First-principles data

* Sn3Ge2S5Se5 in Cm, sheet, 2 layers: rVV10 cleavage energy 0.41 J/m2
* CsYMgCl6 in P312: DFT-HSE06 computed VBM–CBM gap 6.69 eV
* BaPtSi in P21/c: DFT-r2SCAN ρλ along the worst axis 53.6 ×10⁻¹⁶ Ω m²
* FeMn2S4 in Cm: DFT-PBEsol lattice parameter a 11.64 Å, b-axis length 6.793 Å, length of lattice vector c 6.740 Å